Q: What does r2SCAN give for monoclinic CuVBr₂F [No. 10]?
A: The unit cell volume (Z = 1) is 102.3 Å³.

Task: estimate the PBEsol result for orthorhombic Al₂InP₂N [No. 44].
Answer: unit cell volume (12 atoms) 218.2 Å³

Q: What does rSCAN give for tetragonal B₅PAs₂Sb₂ [No. 119]?
A: The unit cell volume is 298.3 Å³ and the number of formula units Z is 2.

Q: What does PET-OMat-S (machine-learned potential) give for orthorhombic GaAlAsN [No. 24]?
A: The unit cell volume is 260.8 Å³ and the number of atoms in the cell is 16.

Q: What does PBEsol give for tetragonal AlGaIn₂O₄ [No. 82]?
A: The unit cell volume is 241.8 Å³, the number of formula units Z is 2 and the volume per atom is 15.12 Å³.

Task: estimate the PBEsol result for orthorhombic ordered GaP₀.₂Sb₀.₈ [No. 44].
Answer: unit cell volume 532.9 Å³, number of atoms in the cell 20 and volume per atom 26.65 Å³

Task: estimate the r2SCAN result for Mn3FeBeB3 [Pm].
Answer: unit cell volume 68.32 Å³ and number of formula units Z 1

Q: What does r²SCAN+rVV10 give for orthorhombic Ga₃S₄ [No. 63]?
A: The unit cell volume is 1284 Å³ and the number of formula units Z is 8.